DFT results

Al1 Ba1 H1 Si1 [P3m1] | DFT-r2SCAN (remark: signs depend on the cell's orientation) | ionic Pockels coefficient r33 3.66 pm/V | ionic Pockels coefficient r51 1.19 pm/V | ionic Pockels coefficient r22 0.75 pm/V | ionic Pockels coefficient r13 1.55 pm/V
Na2InSbIBr5 [P1] | r2SCANh | calculated minimum vertical band gap 2.435 eV
Ag2 Ba6 Pt1 [P21/c] | DFT-r2SCAN | shear modulus 5.8 GPa | elastic modulus (E) 15.4 GPa | transverse contraction ratio 0.32 | crystallographic density D_x 4.97 g/cm3 | bulk modulus 13.9 GPa | elastic anisotropy index Aᵁ 1.1
6H-CsMnF3 | r2SCAN + SOC | magneto-crystalline anisotropy energy density K_MCA -0.073 MJ/m³ | E_MAE -0.039 meV per magnetic atom
V3Ga [Fm-3m] | DFT-r2SCAN | energy offset ΔE to the next same-spin valence band 0.42 eV
Bi1 Cu3 S4 [I-42m] | DFT-r2SCAN | one-dimensional rms displacement of Bi atoms at 0 K 0.038 Å | one-dimensional rms displacement of Cu atoms at 0 K 0.052 Å | one-dimensional rms displacement of S atoms at 0 K 0.054 Å
C1 N3 Ta1 [Pnma] | r2SCAN+rVV10 | E_f -0.67 eV atom⁻¹
Fe2 Hf1 Sc1 [Fm-3m] | DFT-r2SCAN | spectral position of the reflectivity minimum 440 nm | reflectance at the dip 44 %
Ba1 Ir1 Si1 Sr1 [R3m] | r2SCAN+rVV10 | incompressibility 30 GPa
Al3 Ga1 Sc3 [Imm2] | DFT-r2SCAN | electron occupation of the 3p subshell per aluminum atom 2.4 | centroid of the occupied Al 3p PDOS (E_F = 0) -2.82 eV
ordered OsSi0.25Ge0.75 [R3] | DFT-r2SCAN | average electron effective mass 1.84 m_e
Mn1 O8 Re2 [C2/m] | r2SCAN+U+rVV10 | 44 component of the elastic stiffness tensor in Voigt notation 28.2 GPa | 55 component of the elastic stiffness tensor in Voigt notation 20.9 GPa | 66 component of the elastic stiffness tensor in Voigt notation 29.7 GPa | 15 component of the elastic stiffness tensor in Voigt notation 4.6 GPa | 25 component of the elastic stiffness tensor in Voigt notation -18.5 GPa | 35 component of the elastic stiffness tensor in Voigt notation -1.9 GPa
La1 Sr1 Te2 [P-3m1] | r2SCAN+rVV10 | shear modulus 24.1 GPa | elastic modulus (E) 61.8 GPa | transverse contraction ratio 0.28 | crystallographic density D_x 5.68 g/cm3 | bulk modulus 46.9 GPa | elastic anisotropy index Aᵁ 2.7
Ga4 Pd1 Y2 Zn3 [P-4m2] | DFT-r2SCAN | mean atomic volume 18.0 Å3/atom
Ge1 In1 Te3 [R-3], temperature: 300 | Boltzmann equation in r2SCAN+rVV10 | κ_lat along the lowest-conductivity axis (T = 300 K, r2SCAN+rVV10) 0.71 W/(m·K) | lattice thermal conductivity anisotropy ratio κ_max/κ_min at 300 K (BTE, r2SCAN) 3.21 | mode-averaged phonon linewidth normalized by frequency at 300 K in r2SCAN with van der Waals corrections 2.6 % | fraction of the phonon thermal conductivity carried by interband tunneling at 300 K (r2SCAN BTE) 5.75 %
ordered CdSe0.25S0.75 [P-43m] | r2SCAN+rVV10 | shear modulus 16 GPa | elastic modulus (E) 43 GPa
Cr1 F4 Na1 [P21/c] | r2SCAN+U | energy above the convex hull 10 meV atom⁻¹ | crystallographic density D_x 3.36 g/cm3
Cs1 Cu2 I4 Tl1 [I222] | r2SCAN shifted to the HSE06 gap + SOC | photon energy hν at the 1 per micron onset of direct absorption 3.41 eV | calculated energy difference ΔE (absorption onset minus band gap) 0.15 eV | photon energy hν at the 10 per micron onset of direct absorption 3.71 eV | linear absorption coefficient (direct transitions, 589 nm) 0.00 per μm | photovoltaic efficiency limit of a 0.5 μm film from direct optical transitions 1.7 %
ZnAu2F8 [P21/c], F vacancy, site 4e at 0.07 0.1 0.19 | r2SCAN with HSE06 band edges (remark: further charges may be stable) | zero-phonon line energy E_ZPL for capture of an electron by the defect with charge +1 2.40 eV | lattice reorganization energy λ (e⁻ capture, initial q = +1) 1.38 eV | peak photon energy emitted if electron capture by the +1 charge state is radiative 1.02 eV | PL band width W(300 K) for electron capture by the +1 state 0.66 eV
Ni9 Sb2 Zn1 [P4/mmm] | DFT-r2SCAN | spin contribution to the total magnetic moment with SOC 0.97 μB per formula unit
Na1 Te2 V1 [C2/m] | r2SCAN+rVV10 | electric field gradient (EFG) V_zz at sodium nuclei -0.42 ×10²¹ V/m² | (V_xx − V_yy)/V_zz at the Na site 0.05 | magnitude of the Na quadrupole coupling constant 1.06 MHz | highest Na NQR frequency 0.532 MHz | electric field gradient (EFG) V_zz at vanadium nuclei -5.61 ×10²¹ V/m² | (V_xx − V_yy)/V_zz at the V site 0.84
Ga1 Ni1 Tb1 [Pnma] | DFT-r2SCAN | magnitude of the Ga quadrupole coupling constant 21.5 MHz | highest Ga NQR frequency 10.7 MHz
Cl2 Dy1 Gd1 S2 [Pmm2] | r2SCAN+rVV10 | Dy–Cl nearest-neighbor distance 2.66 Å | Gd–Cl nearest-neighbor distance 2.69 Å | Dy–S nearest-neighbor distance 2.72 Å | Gd–S nearest-neighbor distance 2.72 Å
chalcopyrite Ga0.5Al0.5N, -1.5% isotropic strain within the (001) plane | DFT-r2SCAN | wavenumber of the lowest-lying optical phonon at the Brillouin zone centre (negative if imaginary) 218.7 cm-1 | lattice thermal conductivity (κ_xx + κ_yy + κ_zz)/3 at 300 K 107.4 W/(m·K) | phonon thermal conductivity perpendicular to the c-axis at 300 K 104.5 W/(m·K) | c-axis κ_lat at 300 K 113.1 W/(m·K) | mean phonon thermal conductivity κ_ph at 300 K, excluding phonon-isotope scattering 113.6 W/(m·K)
As2 Pd8 Sn1 [P-1], (100) slab, 4.5 Å thick film | DFT-HSE06 | DOS near E_F (about ±0.2 eV) 0.242 states/eV per atom
baddeleyite-type HfO2, C-Ca pair (C_O–Ca_Hf) | DFT-r2SCAN | E_bind (> 0 is attractive) for C_O^•••• + Ca_Hf′′ ⇌ (C_O-Ca_Hf)^•• 2.57 eV | E_bind (> 0 is attractive) for C_O^•• + Ca_Hf′′ ⇌ (C_O-Ca_Hf)^× 1.66 eV | E_bind (> 0 is attractive) for C_O^• + Ca_Hf′′ ⇌ (C_O-Ca_Hf)′ 0.99 eV | E_bind (> 0 is attractive) for C_O′ + Ca_Hf′′ ⇌ (C_O-Ca_Hf)′′′ -0.53 eV | E_bind (> 0 is attractive) for C_O′′ + Ca_Hf′′ ⇌ (C_O-Ca_Hf)′′′′ -1.60 eV
Ag2 In1 Y3 [P4/mmm] | DFT-PBEsol | mean atomic volume 23.9 Å3/atom
Ba2Mn(PO4)2 [P21/c], (001) surface, ending in O over Ba and PO2 | r2SCAN+U | isotropic surface stress f (tensile positive) 0.1 N/m
C1 N3 Ti4 [R-3m] | a calculation of the electrons' pair interaction (RPA screening on LDA's bands, with Morel-Anderson retardation) | Morel–Anderson pseudopotential for 25 meV phonons 0.09
Al1 Au2 Ca8 [C2/m] | DFT-r2SCAN | E_f -0.36 eV atom⁻¹
Rh4 Sc2 Y1 Zn1 [R-3m] | DFT-r2SCAN | mean atoms-in-molecules (AIM) basin volume for Y 13.3 Å^3 | mean atoms-in-molecules (AIM) basin volume for Sc 10.1 Å^3 | mean atoms-in-molecules (AIM) basin volume for Rh 21.4 Å^3 | mean atoms-in-molecules (AIM) basin volume for Zn 12.8 Å^3
C22H30MnN12O8 [P-1] | r2SCAN+rVV10 | energy above the convex hull 190 meV atom⁻¹ | atomisation energy per atom 4.75 eV atom⁻¹ | crystallographic density D_x 1.63 g/cm3